DFT results

At the r2SCAN+U level, Ca₂O₄V in P2₁/c, #14 shows a distance to the next valence band of its spin of 0.00 eV.
According to r2SCAN+U, LaMn₅O₁₅Sr₄ in C2/m, #12 has a distance to the next valence band of its spin of 0.57 eV.
At the r2SCAN+U level, EuKMnO₃ in Cmcm, #63 shows a distance to the next valence band of its spin of 0.00 eV.
At the r2SCAN+rVV10 level, KLiTe₃U in Cmcm, #63 shows a distance to the next valence band of its spin of 0.04 eV.
According to DFT (r2SCAN), K3CuCd2F9 in C2/m has a distance to the next valence band of its spin of 0.64 eV.
At the DFT (r2SCAN) level, Ba3Yb2O5Cl2 in I4/mmm shows a distance to the next valence band of its spin of 0.02 eV.
At the r2SCAN+U level, β-sodium manganese pyrophosphate shows a distance to the next valence band of its spin of 0.21 eV and a distance to the valence top of the other spin of 0.18 eV.
According to r2SCAN+U, CoO₅Rb₆Zn in Cm, #8 has a distance to the next valence band of its spin of 0.35 eV and a distance to the valence top of the other spin of 0.16 eV.
At the r2SCAN+U level, Fe₅Na₃O₉ in C2/c, #15 shows a distance to the next valence band of its spin of 0.12 eV.
At the r2SCAN+U level, NiO₆OsRb₂ in P3̄m1, #164 shows a distance to the next valence band of its spin of 0.00 eV.
At the r2SCAN+U level, Ba2SmMoO6 in P-1 shows a distance to the next valence band of its spin of 1.66 eV.
At the r2SCAN+U level, Ca₂CrNbO₆ in I4/m, #87 shows a distance to the next valence band of its spin of 0.27 eV.